DFT results

When NaMnCrTe3 [P-6c2, No. 188] is calculated with r²SCAN, the net magnetisation is 0.00 μB per formula unit.

When Sn2MnTe2F2 [P-4m2, No. 115] is calculated with HSEsol, the net moment is 0.00 μB/formula unit.

When CrZrTaC3 [Imm2] is calculated with PBEsol (remark: another spin order may be lower), the magnetic moment is 1.87 μB per formula unit.

We ran PBE+U on KNiRuO4 [P-1, No. 2] and found that its magnetic moment is 0.00 μB per formula unit.